r²SCAN+rVV10 predicts that CrNbSe4S [P2_1/m, no. 11] has a sliding energy barrier of 3.75 meV/Å² and a sliding energy barrier (higher value if there are two interlayer gaps) of 3.75 meV/Å².
r²SCAN+D4 gives GaTeI [Pnnm, no. 58] a sliding energy barrier of 1.19 meV/Å².